Computed values

Crystal; Space group; Case; Theory; Remark; Result; observed
orthorhombic Ba₂Se₃(010) slab; Cmc2₁; 8.8 Å thick; HSE12; -; computed smallest direct gap 2.654 eV; -
NH4PO3; P212121; -; r²SCAN+rVV10; -; "energy above hull 0.0 meV/atom; cohesive energy 4.25 eV/atom; density 2.01 g/cm³"; NH4PO3 (monoclinic): density 2.21 g/cm³
tetragonal Ti₄IrRh; P4/mmm; -; optB88-vdW; doubtful: it includes the strain energy of another functional's geometry; formation energy -0.7 eV per atom; -
orthorhombic Cs₂PbCl₃F; Immm; -; r²SCAN+SOC; -; "valence spin splitting 0.00 meV; valence spin splitting coefficient α 0.00 eV Å; conduction spin splitting 0.00 meV; conduction spin splitting coefficient α 0.00 eV Å"; -